Simulation summary

Task: estimate the r2SCAN result for Ag4Cu (space group #12).
Answer: calculated band gap 0.00 eV